We ran r2SCAN+U on Co3Nb(PO4)4 (#6) and found that its stiffness coefficient c44 is 44.9 GPa, its stiffness coefficient c55 is 39.2 GPa, its stiffness coefficient c66 is 28.9 GPa, its stiffness coefficient c15 is -3.3 GPa, its stiffness coefficient c25 is 1.5 GPa and its stiffness coefficient c35 is -11.8 GPa.
When SrCa3GeSi3 (Pmm2) is calculated with DFT (r2SCAN), the stiffness coefficient c11 is 114 GPa, the stiffness coefficient c12 is 28.4 GPa, the stiffness coefficient c13 is 26.6 GPa, the stiffness coefficient c22 is 98.7 GPa, the stiffness coefficient c23 is 30.5 GPa and the stiffness coefficient c33 is 86.0 GPa.
We ran DFT (r2SCAN) on BaMgAgZn2 (#44) and found that its stiffness coefficient c11 is 51.0 GPa, its stiffness coefficient c12 is 36.0 GPa, its stiffness coefficient c13 is 35.4 GPa, its stiffness coefficient c22 is 50.5 GPa, its stiffness coefficient c23 is 37.3 GPa and its stiffness coefficient c33 is 53.7 GPa.
When Cu2ZnTiS4 (I-42m) is calculated with DFT (r2SCAN), the stiffness coefficient c11 is 107 GPa, the stiffness coefficient c12 is 77.8 GPa, the stiffness coefficient c13 is 71.7 GPa, the stiffness coefficient c33 is 103 GPa, the stiffness coefficient c44 is 29.3 GPa and the stiffness coefficient c66 is 35.0 GPa.
We ran DFT (r2SCAN) on LaYNi2Al4 (#38) and found that its stiffness coefficient c44 is 39.5 GPa, its stiffness coefficient c55 is 53.2 GPa and its stiffness coefficient c66 is 89.0 GPa.
When Tm2CuB4O10 (#14) is calculated with DFT (r2SCAN), the stiffness coefficient c11 is 360 GPa, the stiffness coefficient c12 is 118 GPa, the stiffness coefficient c13 is 120 GPa, the stiffness coefficient c22 is 353 GPa, the stiffness coefficient c23 is 132 GPa and the stiffness coefficient c33 is 448 GPa.
When Y3NiZn3 (#44) is calculated with DFT (r2SCAN), the stiffness coefficient c44 is 23.4 GPa, the stiffness coefficient c55 is 11.0 GPa and the stiffness coefficient c66 is 42.5 GPa.
When BaMgSiS4 (P21/m) is calculated with DFT (r2SCAN), the stiffness coefficient c46 is 0.5 GPa.
We ran DFT (r2SCAN) on Mg6Ir (#63) and found that its stiffness coefficient c44 is 38.9 GPa, its stiffness coefficient c55 is 24.8 GPa and its stiffness coefficient c66 is 31.4 GPa.
When La2Pd4AsP3 (#115) is calculated with DFT (r2SCAN), the stiffness coefficient c11 is 182 GPa, the stiffness coefficient c12 is 91.1 GPa, the stiffness coefficient c13 is 103 GPa, the stiffness coefficient c33 is 193 GPa, the stiffness coefficient c44 is 59.3 GPa and the stiffness coefficient c66 is 35.9 GPa.
When Nb6MnGa2 (#189) is calculated with DFT (r2SCAN), the stiffness coefficient c11 is 285 GPa, the stiffness coefficient c12 is 109 GPa, the stiffness coefficient c13 is 127 GPa, the stiffness coefficient c33 is 210 GPa and the stiffness coefficient c44 is 77.4 GPa.
We ran r2SCAN+rVV10 on Cu2In2Te3S (#5) and found that its stiffness coefficient c46 is 0.0 GPa.
When Ba4Y2Cu7O15 (Cmmm) is calculated with DFT (r2SCAN), the stiffness coefficient c44 is 25.5 GPa, the stiffness coefficient c55 is 89.1 GPa and the stiffness coefficient c66 is 52.9 GPa.
We ran DFT (r2SCAN) on Sr6YRh(BO3)6 (#148) and found that its stiffness coefficient c11 is 139 GPa, its stiffness coefficient c12 is 51.0 GPa, its stiffness coefficient c13 is 66.5 GPa, its stiffness coefficient c33 is 203 GPa, its stiffness coefficient c44 is 51.2 GPa and its stiffness coefficient c14 is 0.1 GPa.
We ran r2SCAN+rVV10 on Cs3Zr2I9 (#194) and found that its stiffness coefficient c11 is 26.2 GPa, its stiffness coefficient c12 is 9.8 GPa, its stiffness coefficient c13 is 6.9 GPa, its stiffness coefficient c33 is 27.4 GPa and its stiffness coefficient c44 is 4.7 GPa.
We ran DFT (r2SCAN) on HfZrNiSi2 (C2/m) and found that its stiffness coefficient c46 is 13.2 GPa.